Simulation summary

Eu3PbN (space group No. 221)
functional: r2SCAN+rVV10
calculated band gap in the presence of spin-orbit coupling: 0.00 eV